Calculated properties

- rhombohedral Zr<sub>5</sub>Sn<sub>2</sub>C<sub>3</sub> (No. 166), (01-12) slab, top layer Sn, then Zr, Zr, C and ZrC: DFT-r2SCAN Δz of surface Sn (positive away from the slab center) 0.02 Å